formula & symmetry & case & theory & basal-plane resistivity due to electron-phonon scattering at 300 K [micro-ohm cm] & ρ$_c$ (phonon-limited, 300 K) [micro-ohm cm] & e-ph coupling constant & mean free path of electrons at 300 K [nm] & lab value \\
\hline
PtAu & P6$_3$/mmc, no. 194 & - & DFT-PBEsol & 5.591 & 5.939 & 0.226 & 16.69 & Au0.5Pt0.5 (alloy): resistivity 43.5 μΩ cm (quenched single-phase solid solution, approximate maximum near 50% Au) \\
YPd$_2$As$_2$ & P$\bar{3}$m1, no. 164 & lattice fixed to that of YCu$_2$As$_2$ & DFT-PBEsol & 22.10 & 21.50 & 0.450 & 6.746 & - \\
Hf$_2$CS & R$\bar{3}$m, no. 166 & lattice fixed to that of Hf$_2$CSe & DFT-r2SCAN & 39.19 & 409.8 & 0.551 & 6.611 & - \\
SrAg$_2$Ge$_2$ & I4/mmm, no. 139 & lattice fixed to that of SrNi$_2$Ge$_2$ & DFT-PBEsol & 7.840 & 5.377 & 0.192 & 21.60 & - \\
LaY$_2$ZrO & P4/mmm, no. 123 & - & DFT-r2SCAN & 69.41 & 50.55 & 0.633 & 2.902 & - \\
Pt$_5$Au & P4/mmm, no. 123 & - & DFT-r2SCAN & 13.28 & 18.00 & 0.527 & 6.337 & - \\
Sc$_2$AsTe & R3m, no. 160 & - & DFT-PBEsol & 23.19 & 120.5 & 0.221 & 6.607 & - \\
Hf$_3$Zr & P$\bar{6}$m2, no. 187 & - & DFT-r2SCAN & 32.47 & 39.79 & 0.416 & 4.866 & - \\